Computed values

Al3Cu8 (C2/m, No. 12) | PET-OMat-S (machine-learned potential) | cell volume (Z = 2) 273.6 Å³ | volume per atom 12.44 Å³
In4Ag2Ti (P4/mmm, No. 123) | HSE06 hybrid DFT | cell volume (Z = 1) 149.1 Å³
La2W4SiGe3C2 (I4mm) | r2SCAN meta-GGA | unit-cell volume 403.8 Å³ | number of formula units Z 2
Zr2MgO5 (Cmcm, No. 63) | HSE06 hybrid DFT | cell volume V (Z = 4) 428.8 Å³
CuAgBa2 (P2_1/m, No. 11) | r2SCAN meta-GGA | volume of the conventional unit cell (Z = 2) 277.5 Å³ | volume per atom 34.69 Å³
NiCu6Ge (P-6m2) | SevenNet-l3i5 (machine-learned potential) | unit cell volume (8 atoms) 96.31 Å³ | volume per atom 12.04 Å³
CuBa2Br6 (I4/mmm, No. 139) | DFT (PBEsol) | conventional cell volume (18 atoms) 515.7 Å³
Sn2ZrS6 (R-3, No. 148) | HSE06+D3(BJ) | volume of the conventional unit cell (hexagonal axes) 592.0 Å³ | number of formula units Z 3
TaLiNa2O4 (Cm, No. 8) | DFT-LDA | unit cell volume 173.5 Å³ | number of atoms in the cell 16
B2O3 (C2, No. 5) | r2SCAN meta-GGA | unit cell volume (Z = 8) 946.0 Å³ | volume per atom 23.65 Å³
Sn2GeTe3 (P-3m1, No. 164) | AM05 | cell volume V (6 atoms) 179.8 Å³ | volume per atom 29.97 Å³
KSiH3 (R3m, No. 160) | r2SCAN meta-GGA | unit cell volume (hexagonal axes, Z = 3) 276.6 Å³
Ni4CdZnO8 (F-43m, No. 216) | SevenNet-0 (machine-learned potential) | volume of the unit cell 613.4 Å³ | number of formula units Z 4
Fe8DyTmC2 (P6/mmm, No. 191) | DFT (PBE) | conventional cell volume (Z = 1) 149.0 Å³
Cr2ScNa3S6 (C2/m, No. 12) | r2SCAN meta-GGA | volume of the unit cell (24 atoms) 445.9 Å³
MgCaSrP2 (Cmc2_1, No. 36) | optB88-vdW | volume of the unit cell 496.6 Å³ | number of formula units Z 4